DFT results

When LiAgPu2S4 (space group P2/m) is calculated with r2SCAN, the effective mass of electrons along the crystallographic b axis is 5.8 m_e, the electron effective mass me* at 13° from the (001) normal is 10 m_e and the electron effective mass along a direction 13° from [100] is 30 m_e. We ran r2SCAN+U on AmGe2VO7 (space group C2) and found that its electron effective mass m* along a direction tilted 17° from the reciprocal axis a* is 7.8 m_e, its electron m* at 17° relative to the c axis is 15 m_e and its effective mass of electrons along the crystallographic b axis is 21 m_e.